{"compound": "CuZnGaSe3", "space_group": "Cm, No. 8", "system": "Si-for-Ga substitution (SiGa)", "method": "r2SCAN with HSE06 band edges", "transition level above valence band (+1/0) [eV]": 1.18, "transition level below conduction band (+1/0) [eV]": 0.01}
{"compound": "Cs4SnTe4", "space_group": "I-42m", "method": "r2SCAN+rVV10", "density [g/cm³]": 3.02, "energy above competing phases [meV/atom]": 118, "cohesive energy [eV/atom]": 2.80}
{"compound": "ZrSe3", "space_group": "Cmcm, No. 63", "method": "r2SCAN + spin-orbit coupling", "remark": "The undoped crystal's own electrons and holes change the coefficient by 10 μV/K or more up to 10¹⁹ per cm³ at 600 K and up to 10²⁰ at 900 K, and the second set's often at heavier doping and lower temperature too. Those values, of which some even have their sign reversed, hang on the gap, and on giving electrons and holes the same relaxation time. r2SCAN usually makes a gap too narrow", "undoped carriers of each sign (300 K) [per cm³]": 1.7e+15, "undoped carriers of each sign (600 K) [per cm³]": 8.5e+17, "undoped carriers of each sign (900 K) [per cm³]": 8.8e+18}
{"compound": "NH4Lu2Be2F11", "space_group": "R3, No. 146", "method": "r2SCAN meta-GGA", "net magnetic moment [μB per atom]": 0.00}
{"compound": "Nb4N5/6H-SiC(000-1) interface", "method": "r2SCAN meta-GGA", "interface energy [J/m²]": 0.76}
{"compound": "Sr2(CN2)Cl2", "space_group": "C2/m, No. 12", "method": "r2SCAN meta-GGA", "theoretical band gap [eV]": 4.76}
{"compound": "AuInSnS3", "space_group": "Cmcm, No. 63", "method": "r2SCAN + spin-orbit coupling", "r2SCAN gap with the coupling [eV]": 0.91}
{"compound": "MnTi3Se6S2", "space_group": "C2/m, No. 12", "system": "element: Mg", "method": "r2SCAN+rVV10", "mean binding energy of Mg in the voids [eV]": 2.54, "mean voltage on filling with Mg [V]": 1.27, "swelling on filling with Mg [%]": 7.7, "Mg atoms taken up per formula unit": 1, "energy above rivals once filled with Mg [meV per atom]": 57}
{"compound": "pyrophanite (MnTiO3)", "space_group": "R-3", "method": "r2SCAN+U", "mean linear thermal expansion (1000 K) [ppm/K]": 10.3, "mean linear thermal expansion (1300 K) [ppm/K]": 10.4}
{"compound": "Ca(H2SO4)2(HSO4)2", "space_group": "P-1, No. 2", "method": "r2SCAN+rVV10", "vibrational free energy (50 K) [meV/atom]": 142, "vibrational free energy (100 K) [meV/atom]": 140, "vibrational free energy (200 K) [meV/atom]": 130, "vibrational free energy (298 K) [meV/atom]": 116, "vibrational free energy (600 K) [meV/atom]": 47, "vibrational free energy (1000 K) [meV/atom]": -90}
{"compound": "DyRuGa3", "space_group": "Pm-3m, No. 221", "method": "r2SCAN meta-GGA", "field gradient Vzz (Ru) [×10²¹ V/m²]": 3.00, "field gradient's asymmetry (Ru)": 0.00, "quadrupole coupling size (Ru) [MHz]": 33.4, "highest NQR line (Ru) [MHz]": 10.0}
{"compound": "Ta2CrIr", "space_group": "P4/mmm, No. 123", "system": "at 16 GPa", "method": "r2SCAN meta-GGA", "change in volume [%]": -5.431}
{"compound": "HfZnAl2", "space_group": "P4/mmm", "system": "In substituting for Zn, 1 in 8", "method": "r2SCAN meta-GGA", "density of states within about 0.4 eV of the Fermi level [states/eV per atom]": 0.242}
{"compound": "Cu(111) in contact with SrO(001)", "method": "r2SCAN+rVV10", "remark": "this method failed a lab check: a work of adhesion's change between two substrates", "work of separation [J/m²]": 0.82, "work of adhesion (at most twice the metal's surface energy) [J/m²]": 0.82, "contact angle [degrees]": 124}
{"compound": "Cs3Bi2PuTe6", "space_group": "C2/m, No. 12", "method": "r2SCAN+rVV10", "energy above hull [meV/atom]": 3, "cohesive energy [eV/atom]": 3.16, "density [g/cm³]": 6.22, "formation energy with spin-orbit coupling [eV/atom]": -0.928}
{"compound": "Rb2AuBr2Cl2", "space_group": "P-1, No. 2", "method": "r2SCAN+rVV10", "mean electron effective mass [electron masses]": 8.70}
{"compound": "Ba3SnTeS4", "space_group": "Cmcm", "system": "La on Ba's site, site 4c at 0 0.05 0.25, in the growth that favours it most", "method": "r2SCAN+rVV10 with HSE06 band edges", "formation energy with Fermi level in mid gap [eV]": 0.80}
{"compound": "CuZn2Al", "space_group": "I-4m2, No. 119", "method": "rVV10", "formation energy [eV per atom]": -0.02}
{"compound": "ordered VS0.5Se1.5", "space_group": "Pmm2, No. 25", "method": "vdW-DF-C09", "density of states within about 0.4 eV of the Fermi level [states/eV per atom]": 0.437, "spin polarisation near the Fermi level [%]": -26.43, "largest spin moment on one atom [μB]": 0.978}
{"compound": "Rb4Cd3Br10", "space_group": "I4/mmm", "method": "r2SCAN+rVV10", "distance to the next valence band [eV]": 0.00}
{"compound": "K2Th(AsO4)2", "space_group": "P2_1/c, No. 14", "method": "r2SCAN meta-GGA", "bulk over shear modulus": 1.63, "longitudinal sound speed [km/s]": 4.26, "transverse sound speed [km/s]": 2.47, "mean sound speed [km/s]": 2.74, "Debye temperature [K]": 330, "minimum lattice thermal conductivity [W/(m K)]": 0.83}
{"compound": "Ge/GaAs interface on ZnSe(110)", "method": "HSE06 + spin-orbit coupling", "hole barrier from the first layer into the second [eV]": 0.583, "theoretical first layer's gap [eV]": 0.713, "theoretical second layer's gap [eV]": 1.311, "measured": "the interface of GaAs with Ge: valence band offset = 0.54 eV (Ge's edge is the higher)"}
{"compound": "C26H22Bi2Br6S4", "space_group": "P-1, No. 2", "method": "r2SCAN+rVV10", "energy above hull [meV/atom]": 176, "cohesive energy [eV/atom]": 4.69, "density [g/cm³]": 2.78, "formation energy with spin-orbit coupling [eV/atom]": -0.039}
{"compound": "PdScAlTe5", "space_group": "R-3m, No. 166", "system": "no spin", "method": "r2SCAN+rVV10", "formation energy [eV per atom]": -0.70}